First-principles data

## Sr6PtAg (space group Amm2)
DFT-PBEsol results
cell volume: 611.4 Å³
number of formula units Z: 2
volume per atom: 38.21 Å³

## FePr2BaTe5 (space group I4/mcm)
DFT-PBE results
cell volume: 1171 Å³
number of atoms in the cell: 36
volume per atom: 32.52 Å³

## CO2 (space group Pbcn)
HSE06+D3 results
cell volume (Z = 4): 189.7 Å³

## SrPd2Pt2Ag (space group Imm2)
DFT-HSE06 results
cell volume: 222.5 Å³
number of formula units Z: 2

## Ga2Ca4N (space group I41/amd)
DFT-r2SCAN results
cell volume: 642.4 Å³
number of atoms in the cell: 28

## Cu6NiPt (space group P4/mmm)
r2SCAN-L results
cell volume: 97.01 Å³
number of formula units Z: 1

## GaRu7Fe6 (space group R-3)
DFT-r2SCAN results
cell volume (hexagonal axes, 42 atoms): 549.8 Å³

## InGa2F9 (space group P321)
DFT-r2SCAN results
cell volume: 151.8 Å³
number of formula units Z: 1

## HfNbTi2C4 (space group Cm)
DFT-PBEsol results
cell volume: 172.5 Å³
number of atoms in the cell: 16

## cesium zinc borate fluoride (CsZn2(BO3)F2) (space group R32)
DFT-r2SCAN results
cell volume (hexagonal axes, 27 atoms): 473.0 Å³
volume per atom: 17.52 Å³

## HfSn2GeSi2N8 (space group Pm)
MACE-MPA-0 (machine-learned potential) results
cell volume: 191.8 Å³
number of formula units Z: 1

## SnAg2MgS4 (space group I-42m)
vdW-DF3-opt1 results
cell volume: 376.5 Å³
number of atoms in the cell: 16

## RbNaTcF6 (space group P-31c)
DFT-r2SCAN results
cell volume: 332.1 Å³
number of formula units Z: 2
volume per atom: 18.45 Å³

## Ca3Ni9Zn4Al2 (space group Cmmm)
DFT-r2SCAN results
cell volume (36 atoms): 529.6 Å³
volume per atom: 14.71 Å³

## SZO (SrZrO3) (space group R3m)
SCAN results
cell volume (hexagonal axes, 15 atoms): 212.6 Å³

## AgSr2Sb (space group Fm-3m)
r2SCAN+rVV10 results
cell volume (16 atoms): 490.4 Å³
volume per atom: 30.65 Å³